crystal  symmetry  method  remark  net magnetic moment [μB per formula unit]
F8K2NaTh  #47  r2SCAN meta-GGA  -  1.00
Al2Cr2In2Lu5  #55  DFT (PBE)  another spin order may be lower  6.47
Ruddlesden–Popper O7Sr3V2  -  r2SCAN meta-GGA  -  2.00
GeSc2Se  #141  r2SCAN meta-GGA  -  0.00
UTc3C  Pm-3m  r2SCAN meta-GGA  the magnetic order is undecided  0.09
Mn3CrPN5  P21  r2SCAN meta-GGA  -  2.0
Cu3Mo  #225  r2SCAN meta-GGA  -  0.00
Co6GeNi  #187  HSE06 hybrid DFT  another spin order may be lower  12.01
CrNiRb2Se4  #70  r²SCAN+rVV10  -  0.00
calcium magnesium silicide (CaMgSi)  #189  r2SCAN meta-GGA  -  0.00
CsMo2O8Pr  #49  HSE06 hybrid DFT  4f moments left out  0.00
Ba12Mo2O36Zr9  #164  r2SCAN meta-GGA  -  0.00
FeGa2Ru3V2  #224  DFT (PBE)  -  0.00
Ge3O2Sr7  #65  r2SCAN meta-GGA  -  0.00
Bi4CaFe2Sr  #99  rSCAN  not the ground state  6.40
F2Gd2OSe  #176  r2SCAN meta-GGA  -  0.00
Co7V  #187  SCAN+rVV10  doubtful  8.70
F5LaNi  #15  r²SCAN+U  -  0.00
EuNi2Ga3  Cmcm  PBE+U  other calculations of this phase find no net moment  7.12
CoNi  #51  r2SCAN meta-GGA  -  2.6
Eu2O2Cl  P-3m1  r2SCAN meta-GGA  -  13.0
F6Fe2Li  #65  r²SCAN+U  -  4.00
AsCdRb  #194  r²SCAN+rVV10  -  0.00
YPd5Tl2  I4/mmm  r2SCAN meta-GGA  -  0.00